Within PBEsol+SOC, the Ca-La-Co-Ga compound CaLaCoGa (space group F-43m) (remark: not the ground state) is found to have a density of states within about 0.2 eV of the Fermi level of 0.987 states/eV per atom, a largest spin moment on one atom of 1.314 μB and a largest orbital moment on one atom, in size of 0.134 μB.
Within optB88-vdW, yttrium palladium boride (Y₂Pd₆B) (space group R-3m) is found to have a density of states within about 0.2 eV of the Fermi level of 0.413 states/eV per atom.
Se₃TaTeZr (space group P3m1) (at 4 GPa) was studied in r²SCAN+rVV10, where its density of states within about 0.2 eV of the Fermi level equals 0.619 states/eV per atom.
the Sc-Pd-Au compound Sc₃Pd₂Au (space group P4/mmm) was studied in mBEEF, where its density of states within about 0.2 eV of the Fermi level equals 0.614 states/eV per atom.
PtSe₃TaTe (space group Cm) (+2% biaxial strain in the (100) plane) was studied in r²SCAN+D3(BJ), where its density of states within about 0.2 eV of the Fermi level equals 0.548 states/eV per atom, its energy relative to the unstrained cell equals 6.969 meV/atom and its mean in-plane stress, positive in tension equals 2.366 GPa.
Within vdW-DF-C09, the (100) surface of LaCoPO (space group P4/nmm) (9.7 Å film) is found to have a density of states within about 0.2 eV of the Fermi level of 0.299 states/eV per atom and a largest spin moment on one atom of 0.001 μB.
Within PBEsol, the (100) surface plane of Mn-Au-Zn compound MnAuZn₂ (space group I-4m2) (4.0 Å film) is found to have a density of states within about 0.2 eV of the Fermi level of 0.667 states/eV per atom and a largest spin moment on one atom of 3.962 μB.
Within MS2, the (111) surface plane of tellurium (Te) (space group Pm-3m) (9.1 Å film) (remark: doubtful) is found to have a density of states within about 0.2 eV of the Fermi level of 0.720 states/eV per atom.
The (010) surface plane of indium bismuthide (InBi) (space group Pmmn) (14.1 Å film) was studied in vdW-DF-cx (remark: doubtful), where its density of states within about 0.2 eV of the Fermi level equals 0.555 states/eV per atom.
In5PSb4 (space group R3m) (+3% biaxial strain in the (0001) plane, other dimensions held) was studied in PBEsol, where its density of states within about 0.2 eV of the Fermi level equals 0.068 states/eV per atom, its energy relative to the unstrained cell equals 18.55 meV/atom and its mean in-plane stress, positive in tension equals 2.820 GPa.
Within OFR2, the Ta-Mo-Pd compound Ta₂MoPd (space group Fm-3m) (on the lattice of Hf2MoPd) is found to have a density of states within about 0.2 eV of the Fermi level of 1.081 states/eV per atom and a mean Fermi velocity of 3.339 10⁵ m/s.
The (100) surface of TiW4 (space group I4/m) (10.6 Å film) was studied in PBEsol, where its density of states within about 0.2 eV of the Fermi level equals 0.769 states/eV per atom.